Within r²SCAN+U, Cu3Cr2O8 [P-1, #2] is found to have a magnetic moment of 0.08 μB/atom. Within r2SCAN, CaPdIn [Pnma, #62] is found to have a NN Pd–In separation of 2.78 angstrom and a NN Ca–Pd separation of 3.10 angstrom. Within r²SCAN with spin–orbit coupling, HfZrTiPd4As4 [Pm, #6] (remark: The undoped crystal's own electrons and holes change the coefficient by 10 μV/K or more up to 10²⁰ per cm³ at 300 K, up to 10²¹ at 600 K and up to 10²¹ at 900 K, and the second set's often at heavier doping and lower temperature too. Those values hang on the overlap, and on giving electrons and holes the same relaxation time. r2SCAN can close a real gap. HSE06 gives these bands no gap) is found to have an intrinsic Seebeck coefficient along the least conductive principal axis at room temperature of -18 μV K⁻¹, an intrinsic Seebeck coefficient along the least conductive principal axis at 600 K of -25 μV K⁻¹ and an intrinsic Seebeck coefficient along the least conductive principal axis at 900 K of -27 μV K⁻¹. rock-salt ScP [Fm-3m, #225] was studied in r2SCAN, where its bare plasma frequency ωpl equals 2.71 eV, its r.m.s. Fermi speed equals 7.21 ×10⁵ m/s and its product of resistivity and mean free path equals 48.9 ×10⁻¹⁶ Ω m². Within r²SCAN+rVV10, La3Sb2S [Fddd] is found to have an elastic shear modulus of 36 GPa and a Young modulus of 92 GPa. Within r²SCAN+rVV10, Rb4ThPu3Se8 [R-3m, #166] is found to have a spin polarization of the current of 100 %. Ti2S [Pnnm, #58] (calculated at 600 K) was studied in r2SCAN, where its force from third-order IFCs as % of that from second-order IFCs at classical thermal displacements equals 20, its % of heat-carrying phonon scattering from 4ph processes equals 9 and its percentage of lattice thermal conductivity from wave-like tunnelling equals 11. Within r2SCAN, BiGaZrO5 [C2/c, #15] is found to have a ΔE_hull of 95 meV atom⁻¹, a cohesive energy of 5.50 eV atom⁻¹, a calculated density of 6.82 g/cc and a formation energy with SOC of -2.308 eV atom⁻¹. LaAlN2 [P2_1/c, #14] was studied in HSEsol, where its magnetic moment equals 0.00 μB/atom. Rh2SnSiS2 [P2_1, #4] (2/2 superlattice) was studied in MACE-MPA-0 (machine-learned potential), where its G_VRH equals 47.32 GPa, its VRH-averaged elastic modulus E equals 125.1 GPa, its highest zone-center phonon frequency of the computed cell equals 380.7 1/cm, its Poisson's ratio from the Hill-averaged bulk and shear moduli equals 0.322, its polycrystalline longitudinal sound velocity equals 5.241 km/s and its transverse elastic wave velocity in the polycrystal equals 2.688 km/s. Within r²SCAN+D4, Al6Se5S [P3m1, #156] (at 0.5 GPa) is found to have a directionally averaged hole effective mass (harmonic mean) of 0.507 mₑ. Pt2ZnSi2 [C2/m] was studied in r2SCAN, where its abs. cross section per particle volume (small sphere in water, 400–700 nm) equals 11 μm²/μm³ and its abs. cross section per particle volume (small sphere in water, 700–1350 nm) equals 5.8 μm²/μm³. LaMg2GaSi [I4mm] was studied in r2SCAN, where its La magnetic moment equals 0.08 μ_B. ThNI [P4/nmm, #129] (calculated at 600 K) was studied in r²SCAN+rVV10, where its median mean free path of heat carriers equals 12 nm, its median group velocity of heat-carrying phonons equals 2.2 km/s and its median phonon lifetime (heat-carrying modes) equals 6.8 ps. Within r2SCAN, ScHf4NbSi4 [P4/m, #83] is found to have an elastic shear modulus of 101 GPa and a Young modulus of 248 GPa. Rb3BiPa2O9 [P-3m1] was studied in HSE06, where its calculated minimum direct energy gap equals 3.34 eV, its calculated band-gap energy (incl. SOC) equals 2.74 eV and its calculated minimum direct band gap with spin-orbit coupling equals 3.08 eV.